Simulation summary

[r2SCAN] cubic Ra2ScCmO6 (Fm-3m): Cm spin moment magnitude (with SOC) = 4.79 μ_B, net spin moment μ_S from a spin-orbit calculation = 4.84 μB per formula unit
[r2SCAN+U] orthorhombic VCsOF3 (Pbam) (remark: without LO-TO splitting): highest phonon wavenumber at q = 0 (without LO–TO splitting) = 1037 cm-1